We ran r2SCAN shifted to the HSE06 gap on PtU2S4 (Fdd2) and found that its refractive index at long wavelengths is 3.47, its electronic permittivity is 12.1, its refractive index at 589 nm is 3.45, its birefringence at long wavelengths is 0.402, its birefringence at 589 nm is 0.545 and its onset of direct absorption at 1 per μm is 1.49 eV. We ran DFT-r2SCAN on V5Te4 (C2/m) (at 600 K) and found that its lattice thermal conductivity is 3.2 W/(m K), its isotopically pure lattice thermal conductivity is 3.3 W/(m K), its lattice thermal conductivity in 100 nm grains is 2.3 W/(m K), its lattice thermal diffusivity is 1.7 mm²/s, its isochoric heat capacity is 1.86 MJ/(m³ K) and its heat capacity weighted anharmonic linewidth percent of frequency is 1.8. When Na2YInO4 (P2/m) is calculated with DFT-r2SCAN, the energy above hull is 33 meV/atom, the cohesive energy is 4.94 eV/atom and the density is 4.98 g/cm³. When the Mo2CoNiSi2 (11-20) surface (R3m) (3.9 Å film) is calculated with HSE12s, the density of states within about 0.2 eV of the Fermi level is 0.538 states/eV per atom. When diyttrium carbide electride is calculated with r2SCAN+rVV10, the mean Bader charge (Y) is 1.34 e and the mean Bader charge (C) is -2.42 e. When an Ir dopant on a Zr site in AlB2-type zirconium diboride (P6/mmm) (1 in 8) is calculated with SevenNet-0 (machine-learned potential), the substitution energy is 3.87 eV. When a Cu interstitial in CaCu2S2 (P-3m1) is calculated with r2SCAN with HSE06 band edges, the unpaired electrons (charge +1) is 0.00, the unpaired electrons (charge 0) is 1 and the unpaired electrons (charge -1) is 0.00. When Ba2RhPdIn6 (Immm) is calculated with DFT-r2SCAN, the field gradient Vzz (Pd) is -0.94 ×10²¹ V/m², the field gradient's asymmetry (Pd) is 0.07, the quadrupole coupling size (Pd) is 15.0 MHz and the highest NQR line (Pd) is 4.49 MHz.